formula; space group; method; remark; result
Tl2LuF5; No. 63; r²SCAN; -; net magnetic moment 0.00 μB per formula unit
InAsS4; No. 82; r2SCAN+rVV10; -; total magnetic moment 0.00 μB per formula unit
HfBi; No. 129; r2SCAN+D4; -; total spin moment per formula unit 0.00 μB
V2SnO6; No. 162; HSE; -; total spin moment 2.00 μB/formula unit
VSnSb; No. 70; r²SCAN; -; net magnetic moment 0.00 μB per formula unit
Bi2SiS5; No. 14; r2SCAN+rVV10; -; magnetic moment 0.00 μB per formula unit
TiSeI; No. 11; r2SCAN+rVV10; -; total magnetic moment per formula unit 0.00 Bohr magnetons
LiCu3S2; No. 1; r²SCAN; -; magnetic moment 0.00 μB per formula unit
USi2; I41/amd; r²SCAN; -; total magnetic moment 0.00 μB/formula unit
BaCu3O4; Cmmm; EV93; "doubtful; other calculations of this phase find no net moment"; net moment 0.92 μB/formula unit
nisbite (NiSb2); -; r2SCAN+rVV10; -; magnetic moment 0.00 μB/formula unit
FePS3; No. 12; revTPSS; "it relaxed far from the starting structure; in its own antiferromagnetic order"; net magnetic moment 0.00 μB per formula unit